Calculated properties

## As1 I3 Li6 (space group P6$_{3}$mc)
r2SCAN+D4 results
total spin moment: 0.00 μB per formula unit